Simulation summary

| Crystal | Symmetry | Theory | Remark | Total spin moment [μB per formula unit] |
|---|---|---|---|---|
| Zr2Al | I4/mmm, no. 139 | r2SCAN meta-GGA | the magnetic order is undecided | 0.46 |
| Ca6Au2N3Cl | P-3m1, no. 164 | r2SCAN meta-GGA | - | 0.00 |
| Ca2FeO3 | Immm, no. 71 | DFT (PBEsol) | another spin order may be lower | 2.50 |
| NiC2O4 | P21/c | r²SCAN+U | - | 0.00 |
| Cr2(CO3)3 | P-3c1, no. 165 | r²SCAN+U+rVV10 | - | 0.00 |
| Cu4MgO3 | P2/c | r2SCAN meta-GGA | - | 0.00 |
| GaGePN4 | R3 | r2SCAN meta-GGA | - | 0.00 |
| Na4MgO3 | P-1, no. 2 | r2SCAN meta-GGA | - | 0.00 |
| Rb5Ni2Pd3F15 | P63/mmc, no. 194 | r²SCAN+U | the magnetic order is undecided | 2.0 |
| Pt2InGe | Pmn21, no. 31 | r2SCAN meta-GGA | - | 0.00 |
| Gd3MgCd12 | P-6m2, no. 187 | r2SCAN meta-GGA | another spin order may be lower | 22.68 |
| Ti2Si2O7 | C2/m, no. 12 | PBE0 | - | 0.00 |
| MgCr3N4 | Pm-3m | r2SCAN meta-GGA | - | 0.00 |
| Ca(BrO3)2 | Fdd2, no. 43 | r2SCAN meta-GGA | - | 0.00 |
| Rb2GaCrI6 | P-1, no. 2 | r2SCAN meta-GGA | - | 0.00 |
| ZrMnRhIr | F-43m, no. 216 | r2SCAN meta-GGA | - | 5.02 |